Ti2S (No. 194) by AM05 → electronic density of states near the Fermi level (within about 0.2 eV) 0.700 states/eV per atom
Ta4VMo, slab model of the (110) surface, ~9 Å thick, outermost V replaced by Ti by DFT (PBEsol) → electronic density of states near the Fermi level (within about 0.2 eV) 1.168 states/eV per atom
In2AlF6 (No. 12), (010) surface plane, t_film = 14.5 Å by r2SCAN meta-GGA → electronic density of states near the Fermi level (within about 0.2 eV) 0.052 states/eV per atom
Ti2PtAl3 (No. 65) by DFT (PBEsol) → electronic density of states near the Fermi level (within about 0.2 eV) 0.674 states/eV per atom, GH 76.96 GPa, Hill Young's modulus EH 196.1 GPa, isotropically averaged Drude plasma energy 3.726 eV, directionally averaged resistivity–mean free path product 13.03 10⁻¹⁶ Ω m², ν_VRH 0.274
Mn2Ga5 (No. 127), (100) surface plane, t_film = 13.0 Å by r2SCAN+rVV10 → electronic density of states near the Fermi level (within about 0.2 eV) 0.442 states/eV per atom, spin polarization around the Fermi energy -17.98 %, maximum local spin moment 3.700 Bohr magnetons
TaRhCo (P63/mmc), -1.5% biaxial strain in the (0001) plane by DFT (PBEsol) → electronic density of states near the Fermi level (within about 0.2 eV) 0.877 states/eV per atom, E(ε) − E(0) 11.25 meV/atom, mean in-plane normal stress in the tension-positive convention -9.239 GPa
CaRhSe3 (No. 63) by WC → electronic density of states near the Fermi level (within about 0.2 eV) 0.518 states/eV per atom
Pd3Si4 (C2/m), +1% biaxial strain in the (001) plane by r2SCAN meta-GGA → electronic density of states near the Fermi level (within about 0.2 eV) 0.324 states/eV per atom, mean in-plane normal stress in the tension-positive convention 1.577 GPa